compound  space group  method  result
CsBaTiF6  Imma, No. 74  r2SCAN+U  absolute value of the nuclear quadrupole coupling constant of barium 59.8 MHz; maximum barium nuclear quadrupole resonance (NQR) frequency 32.9 MHz; Vzz(Ti) -7.50 ×10²¹ V/m²; EFG asymmetry (Ti) 0.65; absolute value of the nuclear quadrupole coupling constant of titanium 44.8 MHz; maximum titanium nuclear quadrupole resonance (NQR) frequency 9.18 MHz
NiPd3Sb8  R-3, No. 148  DFT (r2SCAN)  absolute value of the nuclear quadrupole coupling constant of palladium 38.9 MHz; maximum palladium nuclear quadrupole resonance (NQR) frequency 11.4 MHz
CsCu3Zn2V2O10Cl  C2, No. 5  r2SCAN+U  absolute value of the nuclear quadrupole coupling constant of zinc 19.3 MHz; maximum zinc nuclear quadrupole resonance (NQR) frequency 5.79 MHz; Vzz(V) 2.07 ×10²¹ V/m²; EFG asymmetry (V) 0.11; absolute value of the nuclear quadrupole coupling constant of vanadium 2.61 MHz; maximum vanadium nuclear quadrupole resonance (NQR) frequency 0.558 MHz
ScIr2Al  P4/mmm  DFT (r2SCAN)  absolute value of the nuclear quadrupole coupling constant of aluminum 3.50 MHz; maximum aluminum nuclear quadrupole resonance (NQR) frequency 1.05 MHz
Tl2HfBr4Cl2  C2/m, No. 12  r2SCAN+rVV10  absolute value of the nuclear quadrupole coupling constant of chlorine 7.80 MHz; maximum chlorine nuclear quadrupole resonance (NQR) frequency 3.90 MHz
Ca2(O2)F5  Cmmm, No. 65  DFT (r2SCAN)  absolute value of the nuclear quadrupole coupling constant of oxygen 8.99 MHz; maximum oxygen nuclear quadrupole resonance (NQR) frequency 2.70 MHz
Cr2CoNi  Pmmm  DFT (r2SCAN)  absolute value of the nuclear quadrupole coupling constant of cobalt 14.8 MHz; maximum cobalt nuclear quadrupole resonance (NQR) frequency 3.16 MHz; Vzz(Ni) -0.37 ×10²¹ V/m²; EFG asymmetry (Ni) 0.66; absolute value of the nuclear quadrupole coupling constant of nickel 1.43 MHz; maximum nickel nuclear quadrupole resonance (NQR) frequency 0.765 MHz
LaGa2Al4  Cmmm, No. 65  DFT (r2SCAN)  absolute value of the nuclear quadrupole coupling constant of gallium 6.55 MHz; maximum gallium nuclear quadrupole resonance (NQR) frequency 3.47 MHz
Ba2MnTaO6  I4/mmm, No. 139  r2SCAN+U  absolute value of the nuclear quadrupole coupling constant of manganese 14.9 MHz; maximum manganese nuclear quadrupole resonance (NQR) frequency 4.48 MHz; Vzz(Ta) -22.0 ×10²¹ V/m²; EFG asymmetry (Ta) 0.00; absolute value of the nuclear quadrupole coupling constant of tantalum 1685 MHz; maximum tantalum nuclear quadrupole resonance (NQR) frequency 361 MHz
Bi2CoTiO6  R3, No. 146  r2SCAN+U  absolute value of the nuclear quadrupole coupling constant of titanium 15.7 MHz; maximum titanium nuclear quadrupole resonance (NQR) frequency 3.37 MHz
Pt3Bi2Sb2  P21/c  DFT (r2SCAN)  absolute value of the nuclear quadrupole coupling constant of antimony 157 MHz; maximum antimony nuclear quadrupole resonance (NQR) frequency 45.6 MHz
CaLa2Cu  Cmcm, No. 63  DFT (r2SCAN)  absolute value of the nuclear quadrupole coupling constant of lanthanum 24.8 MHz; maximum lanthanum nuclear quadrupole resonance (NQR) frequency 5.06 MHz; Vzz(Cu) -2.88 ×10²¹ V/m²; EFG asymmetry (Cu) 0.49; absolute value of the nuclear quadrupole coupling constant of copper 15.3 MHz; maximum copper nuclear quadrupole resonance (NQR) frequency 7.97 MHz
LuBr3  R-3  r2SCAN+rVV10  absolute value of the nuclear quadrupole coupling constant of bromine 84.7 MHz; maximum bromine nuclear quadrupole resonance (NQR) frequency 42.6 MHz
TlAg2VS4  I-42m, No. 121  DFT (r2SCAN)  absolute value of the nuclear quadrupole coupling constant of vanadium 0.476 MHz; maximum vanadium nuclear quadrupole resonance (NQR) frequency 0.102 MHz; Vzz(S) 3.55 ×10²¹ V/m²; EFG asymmetry (S) 0.41; absolute value of the nuclear quadrupole coupling constant of sulfur 5.96 MHz; maximum sulfur nuclear quadrupole resonance (NQR) frequency 3.06 MHz
Sr2InIrO6  P21/c  DFT (r2SCAN)  absolute value of the nuclear quadrupole coupling constant of indium 116 MHz; maximum indium nuclear quadrupole resonance (NQR) frequency 19.3 MHz
ZnVMoO4  C2/c  r2SCAN+U  absolute value of the nuclear quadrupole coupling constant of vanadium 9.32 MHz; maximum vanadium nuclear quadrupole resonance (NQR) frequency 1.97 MHz; Vzz(Mo) 1.69 ×10²¹ V/m²; EFG asymmetry (Mo) 0.45; absolute value of the nuclear quadrupole coupling constant of molybdenum 0.901 MHz; maximum molybdenum nuclear quadrupole resonance (NQR) frequency 0.261 MHz
K2Li2NpO4  C2/m, No. 12  r2SCAN+U  absolute value of the nuclear quadrupole coupling constant of lithium 0.093 MHz; maximum lithium nuclear quadrupole resonance (NQR) frequency 0.046 MHz
ErCo2B2  I4/mmm  DFT (r2SCAN)  absolute value of the nuclear quadrupole coupling constant of boron 0.987 MHz; maximum boron nuclear quadrupole resonance (NQR) frequency 0.494 MHz
RbCaFe2I8  P1, No. 1  r2SCAN+U+rVV10  absolute value of the nuclear quadrupole coupling constant of calcium 0.205 MHz; maximum calcium nuclear quadrupole resonance (NQR) frequency 0.042 MHz
SrMg2In3  P63/mmc, No. 194  DFT (r2SCAN)  absolute value of the nuclear quadrupole coupling constant of magnesium 4.65 MHz; maximum magnesium nuclear quadrupole resonance (NQR) frequency 1.39 MHz
Ba2Co(SeO3)2Cl2  Pnnm, No. 58  r2SCAN+U  absolute value of the nuclear quadrupole coupling constant of chlorine 11.9 MHz; maximum chlorine nuclear quadrupole resonance (NQR) frequency 6.35 MHz
Zr3InS  Cmcm  DFT (r2SCAN)  absolute value of the nuclear quadrupole coupling constant of sulfur 2.76 MHz; maximum sulfur nuclear quadrupole resonance (NQR) frequency 1.45 MHz
BiCu2O4  I41/a, No. 88  DFT (r2SCAN)  absolute value of the nuclear quadrupole coupling constant of copper 48.6 MHz; maximum copper nuclear quadrupole resonance (NQR) frequency 24.3 MHz; Vzz(O) 7.98 ×10²¹ V/m²; EFG asymmetry (O) 0.78; absolute value of the nuclear quadrupole coupling constant of oxygen 4.94 MHz; maximum oxygen nuclear quadrupole resonance (NQR) frequency 1.35 MHz
KAg3Cl4  I-42m, No. 121  r2SCAN+rVV10  absolute value of the nuclear quadrupole coupling constant of chlorine 15.4 MHz; maximum chlorine nuclear quadrupole resonance (NQR) frequency 8.69 MHz
ScGaAl2  P4/mmm, No. 123  DFT (r2SCAN)  absolute value of the nuclear quadrupole coupling constant of gallium 24.3 MHz; maximum gallium nuclear quadrupole resonance (NQR) frequency 12.1 MHz; Vzz(Al) 2.00 ×10²¹ V/m²; EFG asymmetry (Al) 0.59; absolute value of the nuclear quadrupole coupling constant of aluminum 7.08 MHz; maximum aluminum nuclear quadrupole resonance (NQR) frequency 2.01 MHz
TiNbPd14  P4/mmm, No. 123  DFT (r2SCAN)  absolute value of the nuclear quadrupole coupling constant of niobium 14.7 MHz; maximum niobium nuclear quadrupole resonance (NQR) frequency 2.46 MHz
CsLaCdTe3  Cmcm, No. 63  r2SCAN+rVV10  absolute value of the nuclear quadrupole coupling constant of lanthanum 21.7 MHz; maximum lanthanum nuclear quadrupole resonance (NQR) frequency 4.63 MHz; Vzz(Cd) -5.91 ×10²¹ V/m²; EFG asymmetry (Cd) 0.20
SrCrTi(PO4)3  R3c, No. 161  r2SCAN+U  absolute value of the nuclear quadrupole coupling constant of chromium 0.984 MHz; maximum chromium nuclear quadrupole resonance (NQR) frequency 0.492 MHz; Vzz(Ti) -0.41 ×10²¹ V/m²; EFG asymmetry (Ti) 0.00; absolute value of the nuclear quadrupole coupling constant of titanium 2.42 MHz; maximum titanium nuclear quadrupole resonance (NQR) frequency 0.520 MHz
V4GaAlN2  P-6m2, No. 187  DFT (r2SCAN)  absolute value of the nuclear quadrupole coupling constant of aluminum 13.0 MHz; maximum aluminum nuclear quadrupole resonance (NQR) frequency 3.90 MHz; Vzz(N) 0.34 ×10²¹ V/m²; EFG asymmetry (N) 0.28; absolute value of the nuclear quadrupole coupling constant of nitrogen 0.169 MHz; maximum nitrogen nuclear quadrupole resonance (NQR) frequency 0.139 MHz
ScTiO  P4/nmm, No. 129  DFT (r2SCAN)  absolute value of the nuclear quadrupole coupling constant of titanium 16.0 MHz; maximum titanium nuclear quadrupole resonance (NQR) frequency 3.40 MHz; Vzz(O) -0.82 ×10²¹ V/m²; EFG asymmetry (O) 0.93; absolute value of the nuclear quadrupole coupling constant of oxygen 0.507 MHz; maximum oxygen nuclear quadrupole resonance (NQR) frequency 0.135 MHz
CaSc2Ru  P4/mmm  DFT (r2SCAN)  absolute value of the nuclear quadrupole coupling constant of scandium 3.71 MHz; maximum scandium nuclear quadrupole resonance (NQR) frequency 0.796 MHz; Vzz(Ru) 5.28 ×10²¹ V/m²; EFG asymmetry (Ru) 0.00; absolute value of the nuclear quadrupole coupling constant of ruthenium 58.7 MHz; maximum ruthenium nuclear quadrupole resonance (NQR) frequency 17.6 MHz
Zr6PdBi2  P-62m, No. 189  DFT (r2SCAN)  absolute value of the nuclear quadrupole coupling constant of bismuth 52.7 MHz; maximum bismuth nuclear quadrupole resonance (NQR) frequency 8.78 MHz